| crystal | symmetry | system | functional | result |
|---|---|---|---|---|
| Pd$_{2}$CuSn$_{4}$ | No. 166 | pressurized to 3 GPa | r²SCAN | cell length a 4.257 Å; c 26.99 Å; ρ$_{calc}$ 8.835 g/cm^3; mean nearest-neighbor separation 2.646 Å; shortest bond length from Sn to its first coordination sphere 2.662 Å; largest Sn–ligand distance in the first coordination shell 3.415 Å |
| KLi$_{6}$IrO$_{6}$ | No. 166 | - | r²SCAN and HSE06 | strongest infrared line wavenumber 489 cm-1; highest infrared intensity among the vibrational modes 5275 km/mol; combined IR intensity of all vibrational modes 8496 km/mol; frequency of the highest polar LO mode 727 cm-1 |